Simulation summary

Crystal; Space group; Method; Formation energy from the elements [eV per atom]
trigonal Zn3CdMg2Se6; P3m1, trigonal; LDA; -0.69